{"compound": "RhNaRb2F6", "space_group": "#225", "method": "r²SCAN", "conventional cell volume [Å³]": 607.4, "number of atoms in the cell": 40}
{"compound": "Ga2Al4P5As", "space_group": "P3m1", "method": "PET-OMAD-S (machine-learned potential)", "conventional cell volume [Å³]": 248.9, "number of atoms in the cell": 12, "volume per atom [Å³]": 20.74}